DFT results

* trigonal GdGeSbO₆ (space group #149): r2SCAN magnetisation 0.73 T
* Nb2P (space group Pmma): r2SCAN bulk modulus 211 GPa
* orthorhombic Cs₃Cu₂Cl₇ (space group #68): r²SCAN+U+rVV10 magnetic moment 0.0 μB/atom
* trigonal V₃OI₇ (space group #156): r²SCAN+U+rVV10 electron effective mass 4.40 m_e